As3 Ca1 [C2/m] by PET-MAD-S 1.6 (machine-learned potential) → unit cell volume (Z = 4) 373.4 Å³
Mo2C [Pbcn] by r²SCANh → unit cell volume (Z = 4) 147.4 Å³
C3 Nb1 Ta2 [P-3m1] by SevenNet-0 (machine-learned potential) → unit cell volume 67.95 Å³, number of formula units Z 1
Co2 Ge2 Tm1 [I4/mmm] by r²SCAN → unit cell volume 153.0 Å³, number of atoms in the cell 10
FeSi-type RuSi by MACE-MPA-0 (machine-learned potential) → unit cell volume (8 atoms) 105.3 Å³
NbAu4 [C2/m] by BEEF-vdW → unit cell volume (10 atoms) 182.1 Å³
Ca2 Pb6 Zn3 [Cmcm] by r²SCAN → unit cell volume 1185 Å³, number of atoms in the cell 44, volume per atom 26.94 Å³
Hg1 Na1 Te1 [C2/m] by optB88-vdW → unit cell volume (Z = 4) 392.7 Å³
bixbyite Dy2O3 by revTPSS → unit cell volume (Z = 16) 1194 Å³, volume per atom 14.93 Å³
Ga2 Si2 Y1 [P-3m1] by r²SCAN → unit cell volume 100.5 Å³, number of atoms in the cell 5
Re1 Ru3 [P63/mmc] by GGA-PBEsol → unit cell volume 108.7 Å³, number of atoms in the cell 8
half-Heusler TiNiSb by r²SCAN → unit cell volume (Z = 4) 207.4 Å³
Cs1 H2 Si1 [C2] by optB88-vdW → unit cell volume (Z = 4) 422.5 Å³
Hf1 Pt1 Si1 [Pnma] by GGA-PBE → unit cell volume 194.8 Å³, number of formula units Z 4
N1 Ti3 Zn2 [P4132] by r²SCAN → unit cell volume 318.0 Å³, number of atoms in the cell 24
AgAu2Pb [Cmc21] by TM → unit cell volume (16 atoms) 318.4 Å³, volume per atom 19.90 Å³
Ge1 Si4 Sn3 [R3] by rMS-RPBEl → unit cell volume (hexagonal axes) 554.7 Å³, number of formula units Z 3
MAX-phase Zr2InN by GGA-PBEsol → unit cell volume (8 atoms) 136.4 Å³, volume per atom 17.05 Å³
Al2 Fe3 Ge1 [P63/mmc] by r²SCAN → unit cell volume 157.0 Å³, number of formula units Z 2
Cd1 F8 Sr3 [Pm-3m] by PET-MAD-S 1.6 (machine-learned potential) → unit cell volume (12 atoms) 184.3 Å³, volume per atom 15.36 Å³
ordered Sr0.5Ca0.5Cl2 [Cmmm] by HSE → unit cell volume (12 atoms) 376.1 Å³
Sc2IrZn [P4/mmm] by r²SCAN → unit cell volume 69.84 Å³, number of atoms in the cell 4
Cu1 K2 Se4 V1 [Fddd] by r²SCAN+rVV10 → unit cell volume 1709 Å³, number of atoms in the cell 64, volume per atom 26.70 Å³
C5 Ge1 Pb2 Si4 [P3m1] by rev-vdW-DF2 → unit cell volume (12 atoms) 174.3 Å³, volume per atom 14.52 Å³